When ZrTaVO₆ (P4₂nm) is calculated with r2SCAN+U, the occupation n_4d per Zr atom is 1.7, the centre of gravity of the occupied Zr 4d states with respect to the top of the valence band is -4.83 eV, the occupation n_5d per Ta atom is 2.3, the centre of gravity of the occupied Ta 5d states with respect to the top of the valence band is -5.31 eV, the occupation n_3d per V atom is 3.0 and the centre of gravity of the occupied V 3d states with respect to the top of the valence band is -2.12 eV. We ran r²SCAN on Zr₂Ti₃Ge₄ (P2₁/c) and found that its average volume per atom is 17.1 Å^3/atom. We ran r2SCAN+rVV10 on Pm-3m RuAl(100) on I-4 Cu2ZnGeTe4(001) (remark: this method failed a lab check: work of separation) and found that its work of separation per unit area is 3.91 J/m2. When RbPu(CO₃)₂ (C2/c) is calculated with r2SCAN+U, the average Bader volume of Rb is 25.6 Å3, the average Bader volume of Pu is 18.2 Å3, the average Bader volume of C is 3.2 Å3 and the average Bader volume of O is 15.9 Å3. We ran r2SCAN + SOC on electrons in anhydrite II (anhydrous calcium sulfate) and found that its Seebeck coefficient at 300 K and a carrier concentration of 1e+18 cm⁻³ is -411 uV/K, its Seebeck coefficient at 300 K and a carrier concentration of 1e+19 cm⁻³ is -219 uV/K and its Seebeck coefficient at 300 K and a carrier concentration of 1e+20 cm⁻³ is -71 uV/K. When Ba₂CoAuN₂ (Pmmm) is calculated with TASK, the computed energy band gap is 0.00 eV. We ran r²SCAN on CMn₂ (P-3m1) and found that its frequency of the lowest Γ-point optical mode (negative values denote imaginary frequencies) is 198.5 1/cm. We ran r²SCAN on LaYCo4P4 (P4/mmm) and found that its unscreened Drude plasma energy is 3.93 eV, its lowest volume plasmon energy Ep is 17.87 eV, its solar absorptivity of the opaque material is 48 %, its T_vis of a 10 nm film is 33 %, its width of the hyperbolic frequency range is 0.00 eV and its mean imaginary part of the interband dielectric function from 800 to 2500 nm is 25. When the O 1s core level of HfZrO4 (Cmmm) is calculated with HSE06, the EB measured from E_VBM is 526.64 eV. When Ta₄CN₃ (Pm-3m) is calculated with r²SCAN, the bulk modulus K is 351 GPa. We ran r2SCAN+rVV10 shifted to the HSE06 gap on LiNbBr6 (R-3) and found that its computed E_onset − Eg is 0.12 eV, its threshold energy for direct absorption of 10 per micrometer is 2.38 eV, its direct absorption coefficient at 589 nm is 0.00 per μm and its theoretical maximum power conversion efficiency of a 0.5 μm thick solar cell from direct absorption is 17.4 %. We ran r²SCAN on the 99Ru Mössbauer spectrum of YRu2RhB2 (Cmmm) and found that its chemical isomer shift of Ru relative to ruthenium metal is -0.19 mm/s, its Ru quadrupole coupling constant is 0.41 mm/s, its Vzz(Ru) is 5.28 ×10²¹ V/m² and its asymmetry parameter of the electric field gradient at Ru is 0.85.